Computed values

Task: estimate the r2SCAN meta-GGA result for Sc3WO (Pm-3m).
Answer: unit cell volume 82.58 Å³, number of atoms in the cell 5 and volume per atom 16.52 Å³

Task: estimate the r2SCAN meta-GGA result for AuCuLaCa (No. 216).
Answer: unit cell volume 387.4 Å³, number of atoms in the cell 16 and volume per atom 24.21 Å³

Q: What does HSE06 hybrid DFT give for Sn4CuPt3Ba2 (No. 115)?
A: The unit cell volume (10 atoms) is 240.1 Å³.

Task: estimate the PET-MAD-S 1.6 (machine-learned potential) result for Al2ScIn3N6 (No. 157).
Answer: unit cell volume (Z = 1) 162.1 Å³

Q: What does r2SCAN meta-GGA give for Pt5Pd4Rh2 (No. 12)?
A: The unit cell volume is 329.1 Å³, the number of formula units Z is 2 and the volume per atom is 14.96 Å³.

Task: estimate the r2SCAN+rVV10 result for Al8Zn16La5Sr2Na (No. 123).
Answer: unit cell volume 673.3 Å³ and number of atoms in the cell 32

Q: What does r2SCAN meta-GGA give for ZrGa2O5 (No. 62)?
A: The unit cell volume (Z = 4) is 346.2 Å³ and the volume per atom is 10.82 Å³.

Task: estimate the r2SCAN meta-GGA result for Al5Ag (No. 47).
Answer: unit cell volume (Z = 1) 97.30 Å³